Simulation summary

RuCu3Si3 (C2/m)
functional: r2SCAN
volume of the conventional unit cell (Z = 20): 1784 Å³
volume per atom: 12.74 Å³

zincblende AlAs
functional: PBEsol
unit cell volume (8 atoms): 182.8 Å³
volume per atom: 22.85 Å³

IrPdSi<sub>2</sub> (Pmc2<sub>1</sub>, no. 26)
functional: PBEsol
cell volume V: 114.6 Å³
number of formula units Z: 2

CePtSi (I4<sub>1</sub>md, no. 109)
functional: OFR2
volume of the unit cell (12 atoms): 244.3 Å³
volume per atom: 20.35 Å³

Au<sub>2</sub>Cu<sub>2</sub>Al<sub>3</sub>InTe<sub>8</sub> (C2, no. 5)
functional: PBEsol
volume of the conventional unit cell: 923.7 Å³
number of formula units Z: 2
volume per atom: 28.86 Å³

Zr<sub>3</sub>AlN (Cmcm, no. 63)
functional: r²SCAN+rVV10
unit-cell volume: 347.6 Å³
number of formula units Z: 4
volume per atom: 17.38 Å³

CsLaO2 (R-3m)
functional: MACE-MPA-0 (machine-learned potential)
volume of the unit cell (hexagonal axes, 12 atoms): 261.3 Å³

NbTiS3Se (P3m1)
functional: PBE+D3(BJ)
unit cell volume: 114.3 Å³
number of atoms in the cell: 6